DFT results

Formula & Space group & Method & Result \\
\hline
Ba$_7$Zr(BO$_3$)$_6$ & R$\bar{3}$, no. 148 & r2SCAN & shear modulus 30.2 GPa; Young's modulus E 77.2 GPa; Poisson's ratio ν 0.28; density ρ 4.82 g/cm³; bulk modulus (K) 56.3 GPa; A^U 0.19 \\
Sc2PdB6 & Pbam & r2SCAN & shear modulus 149 GPa; Young's modulus E 359 GPa; Poisson's ratio ν 0.21; density ρ 4.93 g/cm³; bulk modulus (K) 201 GPa; A^U 0.29 \\
Li-Pr-Cu compound Li$_2$Pr$_2$Cu$_{15}$ & R$\bar{3}$m, no. 166 & r2SCAN & shear modulus 35 GPa; Young's modulus E 94 GPa \\
In$_2$F$_3$ (indium fluoride) & P$\bar{1}$, no. 2 & r2SCAN & shear modulus 13.4 GPa; Young's modulus E 35.5 GPa; Poisson's ratio ν 0.32; density ρ 5.20 g/cm³; bulk modulus (K) 28.5 GPa; A^U 2.0 \\
Zr$_5$NbC$_5$ (zirconium niobium carbide) & C2/m, no. 12 & r2SCAN & shear modulus 146 GPa; Young's modulus E 357 GPa; Poisson's ratio ν 0.22; density ρ 6.65 g/cm³; bulk modulus (K) 213 GPa; A^U 0.04 \\
Sc$_3$In$_3$TiS$_8$ (scandium indium titanium sulfide) & R$\bar{3}$m, no. 166 & r2SCAN & shear modulus 29.3 GPa; Young's modulus E 71.8 GPa; Poisson's ratio ν 0.23; density ρ 3.76 g/cm³; bulk modulus (K) 43.0 GPa; A^U 0.67 \\
Li$_4$Ca$_2$MgSi$_2$N$_6$ & C2/m, no. 12 & r2SCAN & shear modulus 90 GPa; Young's modulus E 212 GPa \\
La-Au-Al compound La$_4$AuAl$_3$ & P4/mmm, no. 123 & r2SCAN & shear modulus 18.7 GPa; Young's modulus E 50.3 GPa; Poisson's ratio ν 0.35; density ρ 6.30 g/cm³; bulk modulus (K) 54.2 GPa; A^U 9.0 \\